Sc3CH3F8 in Cm by r2SCAN meta-GGA => conventional cell volume 420.3 Å³, number of formula units Z 2, volume per atom 14.01 Å³
monoclinic La₃NOS₂ in C2/m, no. 12 by r2SCAN meta-GGA => unit cell volume 647.4 Å³, number of formula units Z 4
CeSH in P63/mmc by MACE-MPA-0 (machine-learned potential) => unit cell volume (6 atoms) 98.64 Å³
Li5Sb in R32 by GGA-PBE => volume of the conventional unit cell (hexagonal axes, Z = 3) 331.0 Å³, volume per atom 18.39 Å³
trigonal ScB₃S₆ in P321, no. 150 by r2SCAN+rVV10 => unit-cell volume (20 atoms) 449.4 Å³
trigonal Ta₄Zr₂C₃ in P31m, no. 157 by HSE06 hybrid DFT => unit-cell volume (Z = 1) 132.2 Å³, volume per atom 14.69 Å³
Sb3Te2S2 in C2/m by r2SCAN+rVV10 => volume of the unit cell (14 atoms) 411.9 Å³
rhombohedral Sc₇IrCl₁₂ in R3̄, no. 148 by r2SCAN+rVV10 => volume of the conventional unit cell (hexagonal axes, 60 atoms) 1391 Å³
monoclinic RuInO₄ in P2/c, no. 13 by GGA-PBEsol (remark: not the ground state; doubtful) => conventional cell volume (Z = 2) 139.2 Å³
orthorhombic Tb₂CdTl₃ in Cmmm, no. 65 by GGA-PBEsol => unit cell volume (Z = 2) 301.6 Å³, volume per atom 25.13 Å³
rhombohedral Ge₂Si₂C in R3m, no. 160 by r2SCAN meta-GGA => unit cell volume (hexagonal axes, Z = 6) 507.7 Å³, volume per atom 16.92 Å³
hexagonal Y₃Mg₃IrZn₂ in P6̄2m, no. 189 by r2SCAN meta-GGA => volume of the conventional unit cell (Z = 1) 200.0 Å³